Simulation summary

Calculations on Hf₃V (Fm-3m, No. 225) with DFT-PBEsol (remark: another spin order may be lower) yield a magnetic moment of 1.51 μB per formula unit.
With r2SCAN+rVV10, we obtain for LiHf₃N₄ (I4/mmm, No. 139) a magnetic moment of 0.00 μB per formula unit.
With r2SCAN+rVV10, we obtain for Tl₃PuS₃ (P2₁/m, No. 11) a net magnetic moment of 5.00 μB/formula unit.
Calculations on CoPtCu₁₀ (C2/m, No. 12) with DFT-PBEsol (remark: another spin order may be lower) yield a total spin moment of 1.20 μB/formula unit.
Calculations on VSn₃S₇Se (P3m1, No. 156) with rev-vdW-DF2 (remark: another spin order may be lower) yield a total spin moment per formula unit of 1.03 μB.
Calculations on Rb3Cd2CrCl9 (C2/m) with r2SCAN+U+rVV10 yield a magnetic moment of 4.00 μB per formula unit.
With hybrid DFT (HSE06), we obtain for ZrNbMn₄ (P-3m1, No. 164) (remark: another spin order may be lower) a net magnetic moment of 10.57 μB per formula unit.
Calculations on Bi₂NiO₆ (P4₂/mnm, No. 136) with r2SCAN+rVV10 yield a magnetic moment per formula unit of 0.00 μB.
Calculations on MnGaAl₂ (I4/mmm, No. 139) with DFT-PBEsol (remark: other calculations of this phase find no net moment) yield a total magnetic moment of 1.82 μB/formula unit.
Calculations on Ca₇CdO₈ (Fm-3m, No. 225) with DFT (r2SCAN) yield a total magnetic moment of 0.00 μB per formula unit.
Calculations on Fe₄Rh₃Pt (I4/mmm, No. 139) with DFT (r2SCAN) yield a magnetic moment of 0.00 μB per formula unit.
With DFT (r2SCAN), we obtain for β-SO₃ a net magnetic moment of 0.00 μB/formula unit.